Simulation summary

Crystal & Space group & Functional & Total DOS at the Fermi energy calculated with SOC [per eV per atom] & Cohesion energy calculated with SO coupling [eV per atom] \\
\hline
Nb2PtAl3 & P63/mmc & r²SCAN & 0.23 & 5.54 \\